Computed values

- PdSi2 (I4/mmm): LDA cell volume (Z = 2) 86.59 Å³
- InGaAl2P4 (R3m): GGA-PBEsol conventional cell volume (hexagonal axes, 24 atoms) 516.9 Å³
- ZrTiSi (I4/mmm): SCAN unit cell volume (12 atoms) 210.0 Å³
- TiVB6 (Cm): MACE-MPA-0 (machine-learned potential) unit cell volume (Z = 2) 130.9 Å³, volume per atom 8.182 Å³
- AgTlTe (P4/nmm): GGA-PBEsol volume of the conventional unit cell 167.5 Å³, number of atoms in the cell 6, volume per atom 27.91 Å³
- Sr3NiO4 (Pnma): r²SCAN+rVV10 unit cell volume (32 atoms) 472.3 Å³
- Ag2In4BiSbTe4 (C222): HSE unit-cell volume 839.9 Å³, number of formula units Z 2, volume per atom 35.00 Å³
- Na2LaBiTe4 (P2/m): HSE06+D3 unit cell volume (8 atoms) 251.2 Å³, volume per atom 31.40 Å³
- La3SbTe2 (Immm): r²SCAN+rVV10 volume of the conventional unit cell (12 atoms) 409.4 Å³
- Ba3CaO4 (Cmmm): MACE-MPA-0 (machine-learned potential) cell volume 318.5 Å³, number of formula units Z 2
- CoNi4Pd4 (I4/mmm): r²SCAN cell volume 230.4 Å³, number of atoms in the cell 18
- TaAlSi (Fdd2): HSE cell volume V (Z = 8) 368.2 Å³
- BaGa2SnO6 (R32): GGA-PBEsol volume of the unit cell (hexagonal axes) 354.4 Å³, number of atoms in the cell 30, volume per atom 11.81 Å³
- Pd9Si2 (Pnma): r²SCAN cell volume (Z = 4) 640.2 Å³
- In5N2PSbAs (Cm): GGA-PBEsol cell volume V (20 atoms) 451.0 Å³
- Cs2NaAs7 (P1): r²SCAN+rVV10 unit cell volume (Z = 1) 322.6 Å³
- ZrNiSi (P4/nmm): LDA unit cell volume 86.83 Å³, number of atoms in the cell 6
- Mg2MnHf3Ir6 (Immm): r²SCAN+rVV10 cell volume (24 atoms) 378.9 Å³
- NbCoNiAl (P4/nmm): r²SCAN (remark: doubtful) volume of the conventional unit cell (8 atoms) 105.4 Å³
- IrPt2PdSi4 (Pm): PET-OMAD-S (machine-learned potential) conventional cell volume 116.4 Å³, number of formula units Z 1, volume per atom 14.55 Å³
- Ba3Zr2S7 (P42/mnm): revTPSS unit cell volume (48 atoms) 1286 Å³
- Gd3LuMo6O24 (P1): r²SCAN cell volume 461.0 Å³, number of atoms in the cell 34, volume per atom 13.56 Å³
- Sn2(BF4)F3 (P3m1): r²SCAN+rVV10 unit cell volume 167.5 Å³, number of formula units Z 1
- Ga2AlP2As (Imm2): GFN1-xTB (tight binding) unit cell volume 268.0 Å³, number of atoms in the cell 12